## monoclinic Ta2Se3 [P2_1/m], -3% biaxial strain in the (010) plane
r²SCAN results
maximum first-shell Se–neighbour separation r_max: 2.911 Å
out-of-plane strain normal to (010): 2.264 %